First-principles data

orthorhombic zirconium(IV) molybdate, valence-band holes; HSE06 + spin-orbit coupling; Seebeck coefficient at 900 K (doping 1e+18 per cm³) 817 μV/K; Seebeck coefficient at 900 K (doping 1e+19 per cm³) 619 μV/K; Seebeck coefficient at 900 K (doping 1e+20 per cm³) 420 μV/K; Seebeck coefficient at 900 K (doping 1e+21 per cm³) 223 μV/K
ScTiO in P4/nmm; MACE-MPA-0 (machine-learned potential); elastic constant C44 63.97 GPa; Poisson's ratio (Hill average) 0.288; longitudinal speed of sound in a polycrystal 6.633 km/s; transverse speed of sound in a polycrystal 3.619 km/s; elastic Debye temperature 508.2 K
vanadium(IV) oxyfluoride in P1, triclinic; HSE06; sizes of the largest moments within atomic spheres (V) 0.79 μB; sizes of the largest moments within atomic spheres (O) 0.13 μB
CuZrF6 in P-1; r2SCAN; formation energy -3.17 eV/atom
SnGe5Si2 in Pmm2, orthorhombic; HSE06; calculated smallest direct gap 0.914 eV
Ba2BiI in R-3m; r2SCAN+rVV10; energy above hull 0.0 meV/atom; cohesive energy 3.70 eV/atom; density 5.50 g/cm³; formation energy with spin-orbit coupling -1.567 eV/atom
CaCu6Zn6 in Immm, orthorhombic; r2SCAN; unscreened plasma energy of free electrons 5.64 eV; least unscreened plasma energy over polarisations 5.28 eV; lowest plasmon 11.61 eV; plasmonic quality −ε1/ε2 at 633 nm 1.9; sunlight absorbed by an opaque piece 19 %; daylight through a 10 nm film 31 %
Zn4Se3S in P-43m, cubic, S_Se defect, in the growth that favours it most; r2SCAN with HSE06 band edges; formation energy with Fermi level in mid gap 0.07 eV